First-principles data

Within r2SCAN+rVV10 with HSE06 band edges, tetragonal Sr4As2O(001) contacted by cubic HfN(100) (remark: this method failed a lab check: a barrier's change between two metals on one substrate) is found to have an electron injection barrier of -0.10 eV and a hole injection barrier of 1.85 eV.

Within r2SCAN+rVV10 with HSE06 band edges, orthorhombic Si2CN4(100) contacted by cubic Ni(110) (remark: this method failed a lab check: a barrier's change between two metals on one substrate) is found to have an electron injection barrier of 3.50 eV and a hole injection barrier of 2.27 eV.

Within r2SCAN with HSE06 band edges, LaTe in contact with AlN(10-10) (remark: this method failed its lab check) is found to have an electron injection barrier of 2.08 eV and a hole injection barrier of 3.53 eV.

I4/mmm Gd2BiO2(101) on P-1 In4Sn3O12(001) was studied in r2SCAN+rVV10 with HSE06 band edges (remark: this method failed a lab check: a barrier's change between two metals on one substrate; 4f levels left out), where its electron injection barrier equals -0.321 eV and its hole injection barrier equals 3.10 eV.

tetragonal CdSiAs2(101) contacted by cubic NdSe(100) was studied in r2SCAN+rVV10 with HSE06 band edges (remark: this method failed a lab check: a barrier's change between two metals on one substrate; 4f levels left out), where its electron injection barrier equals 0.815 eV and its hole injection barrier equals 0.639 eV.

Within r2SCAN with hybrid band edges, the interface between amorphous Al0.8La0.2O1.5 and 4H-SiC (remark: a learned potential made the glass; this method failed a lab check: barrier for electrons) is found to have a conduction-edge offset (Al0.8La0.2O1.5 minus 4H-SiC) of 1.075 eV.

YIr2 in contact with diamond(111) was studied in r2SCAN with HSE06 band edges (remark: this method failed its lab check), where its electron injection barrier equals 4.19 eV and its hole injection barrier equals 1.11 eV.

orthorhombic Ca2Ga2O5(110) contacted by cubic Nb(110) was studied in r2SCAN+rVV10 with HSE06 band edges (remark: this method failed a lab check: a barrier's change between two metals on one substrate), where its electron injection barrier equals 0.420 eV and its hole injection barrier equals 3.58 eV.

Pm-3m YbPd(110) on F-43m CdS(110) was studied in r2SCAN+rVV10 with HSE06 band edges (remark: this method failed a lab check: a barrier's change between two metals on one substrate), where its electron injection barrier equals -0.0454 eV and its hole injection barrier equals 2.16 eV.

Within r2SCAN+rVV10 with HSE06 band edges, cubic AlSb(110) contacted by orthorhombic Ru2Si(010) (remark: this method failed a lab check: a barrier's change between two metals on one substrate) is found to have an electron injection barrier of 0.821 eV and a hole injection barrier of 0.733 eV.

Within r2SCAN with HSE06 band edges, TiAl on In2AsP(001) (remark: this method failed a lab check: a barrier's change between two contacts on one III–V crystal; this method failed a lab check: a barrier's change between two nitrides or other such compounds on Si or Ge) is found to have an electron injection barrier of -0.227 eV and a hole injection barrier of 0.978 eV.

Fm-3m Au(110) on Pbcn Rh2S3(100), fit 2 was studied in r2SCAN+rVV10 with HSE06 band edges (remark: this method failed a lab check: a barrier's change between two metals on one substrate), where its electron injection barrier equals 0.526 eV and its hole injection barrier equals 0.618 eV.

monoclinic Sc2Si2O7(110) contacted by cubic BaMoO3(100) was studied in r2SCAN+rVV10 with HSE06 band edges (remark: this method failed a lab check: a barrier's change between two metals on one substrate), where its electron injection barrier equals 1.66 eV and its hole injection barrier equals 4.72 eV.

Within r2SCAN+rVV10 with HSE06 band edges, P-6m2 MoC(10-10) on Ia-3d Y3Al5O12(110) (remark: this method failed a lab check: a barrier's change between two metals on one substrate) is found to have an electron injection barrier of 3.45 eV and a hole injection barrier of 2.80 eV.

Within r2SCAN+rVV10 with HSE06 band edges, P-6m2 TaN(11-20) on P212121 ZnO2H2(001) (remark: this method failed a lab check: a barrier's change between two metals on one substrate) is found to have an electron injection barrier of 0.442 eV and a hole injection barrier of 4.48 eV.

Within r2SCAN+rVV10 with HSE06 band edges, cubic KZnF3(100) contacted by tetragonal MoSi2(001) (remark: this method failed a lab check: a barrier's change between two metals on one substrate) is found to have an electron injection barrier of 2.43 eV and a hole injection barrier of 3.95 eV.

Within r2SCAN+rVV10 with HSE06 band edges, cubic IrAs3(110) contacted by cubic Cu(110) (remark: this method failed a lab check: a barrier's change between two metals on one substrate) is found to have an electron injection barrier of 1.12 eV and a hole injection barrier of -0.388 eV.

the Pt(001)–Li-terminated LiAlO2(101) interface was studied in r2SCAN+rVV10 with HSE06 band edges, where its electron injection barrier equals 3.26 eV.

Within r2SCAN+rVV10 with HSE06 band edges, Fd-3m TiW(110) [bcc (110)] on Pm-3m SrTiO3(110) (remark: this method failed a lab check: a barrier's change between two metals on one substrate) is found to have an electron injection barrier of 0.0888 eV and a hole injection barrier of 3.25 eV.

Within r2SCAN with HSE06 band edges, HfSi in contact with Si(111), with Li segregated at the interface (remark: this method failed its lab check) is found to have an electron injection barrier of 0.07 eV and a hole injection barrier of 1.05 eV.

cubic TlBr(110) contacted by cubic Au(110) was studied in r2SCAN+rVV10 with HSE06 band edges (remark: this method failed a lab check: a barrier's change between two metals on one substrate), where its electron injection barrier equals 0.626 eV and its hole injection barrier equals 1.22 eV.

TaRu on diamond(110) was studied in r2SCAN with HSE06 band edges (remark: this method failed its lab check), where its electron injection barrier equals 4.37 eV and its hole injection barrier equals 0.92 eV.

Within r2SCAN+rVV10 with HSE06 band edges, InSe(0001) [P-6m2] contacted by orthorhombic NiSi(001) (remark: this method failed a lab check: a barrier's change between two metals on one substrate) is found to have an electron injection barrier of -0.25 eV and a hole injection barrier of 1.35 eV.

Cr3Si in contact with CdZnTe2(110) was studied in r2SCAN with HSE06 band edges (remark: this method failed a lab check: a barrier's change between two contacts on one III–V crystal; this method failed a lab check: a barrier's change between two nitrides or other such compounds on Si or Ge), where its electron injection barrier equals 0.56 eV and its hole injection barrier equals 0.92 eV.